Calculated properties

[r²SCAN] Sc10Si3As3 (P-62m, hexagonal): interband imaginary permittivity ε″ at 3 eV = 12, interband imaginary permittivity ε″ at 5 eV = 9.1
[r²SCAN] AlInS2Se (Cc, monoclinic): CBM effective mass = 0.32 m_e
[r²SCAN] Zr5Ni4Al (P4/m, tetragonal): ΔSC = 0.12 meV, London penetration depth λL = 89 nm, coherence length in the superconducting state = 330 nm, γ (with electron-phonon mass enhancement) = 22 mJ/(K² mol of formula units), density of states at the Fermi level for both spins = 0.62 per eV per atom, Drude plasma frequency = 2.7 eV
[HSEsol] ZnAlPSe (R3m), no spin: atomic volume = 21 Å³/atom
[r²SCAN] Ba5Ga2Bi (I4/mcm): magnetization = 0.079 T, degree of spin polarisation at the Fermi energy = 26 %
[r²SCAN] Cu2CdSiS4 (I-42m, tetragonal), calculated at 300 K: 50% thermal conductivity accumulation frequency at 100 nm grain size = 43 cm⁻¹, 90% thermal conductivity accumulation frequency at 100 nm grain size = 82 cm⁻¹
[r²SCAN] NiSbSe (P213): N(EF) including spin-orbit coupling = 0.46 per eV per atom
[PET-OMat-S (machine-learned potential)] CaScB4 (P6/mmm, hexagonal): Hill shear modulus = 139.5 GPa, polycrystalline Young's modulus (Hill) = 315.9 GPa, elastic tensor component C11 = 374.3 GPa, elastic tensor component C12 = 54.93 GPa, elastic tensor component C13 = 29.35 GPa, elastic tensor component C33 = 319.6 GPa
[r²SCAN] Sc3Ru2In3 (P-62m, hexagonal): interband imaginary permittivity ε″ at 3 eV = 15, interband imaginary permittivity ε″ at 5 eV = 8.1
[r²SCAN] Ag2In8Ga (C2/m, monoclinic): interband imaginary permittivity ε″ at 0.5 eV = 197, interband imaginary permittivity ε″ at 0.75 eV = 127, interband imaginary permittivity ε″ at 1 eV = 70, interband imaginary permittivity ε″ at 1.25 eV = 48, interband imaginary permittivity ε″ at 1.5 eV = 35, interband imaginary permittivity ε″ at 2 eV = 17
[r²SCAN+U] BiFeSbO6 (P-3, trigonal), calculated at 600 K: lattice thermal conductivity = 2.9 W/m·K, lattice thermal conductivity without isotope scattering = 2.9 W/m·K, lattice thermal conductivity at a grain size of 100 nm = 2.2 W/m·K, phonon thermal diffusivity Dph = 0.93 mm²/s, isochoric heat capacity per unit volume = 3.09 MJ/(m³ K), heat-capacity-weighted relative anharmonic linewidth (% of phonon frequency) = 3.3
[r²SCAN] Ta4GeC2Sb (P-6m2): real dielectric function ε1(633 nm) = -2.2, imaginary part of the dielectric function at 633 nm = 22
[r²SCAN+U] V2WO6 (P4_2/mnm, tetragonal): mean atoms-in-molecules (AIM) basin volume for V = 7.8 Å3, mean atoms-in-molecules (AIM) basin volume for W = 8.5 Å3, mean atoms-in-molecules (AIM) basin volume for O = 12.0 Å3
[r²SCAN+rVV10] PuNBr (P4/nmm, tetragonal): electron occupation of the 6d subshell per plutonium atom = 1.6, VBM-referenced center of mass of the occupied Pu 6d partial DOS = -3.81 eV, electron occupation of the 5f subshell per plutonium atom = 5.0, VBM-referenced center of mass of the occupied Pu 5f partial DOS = -1.59 eV, electron occupation of the 2p subshell per nitrogen atom = 3.7, VBM-referenced center of mass of the occupied N 2p partial DOS = -3.08 eV
[r²SCAN] BaTi(PO4)2 (P-3m1, trigonal): formation energy relative to the convex hull = 18 meV/atom, cohesive energy of the solid = 5.97 eV/atom, D_calc = 3.68 g cm⁻³
[r²SCAN+U] Cs2MnF6 (Fm-3m, cubic): electron occupation of the 5p subshell per cesium atom = 6.0, VBM-referenced center of mass of the occupied Cs 5p partial DOS = -4.23 eV, electron occupation of the 3d subshell per manganese atom = 4.6, VBM-referenced center of mass of the occupied Mn 3d partial DOS = -3.08 eV, electron occupation of the 2p subshell per fluorine atom = 5.6, VBM-referenced center of mass of the occupied F 2p partial DOS = -1.61 eV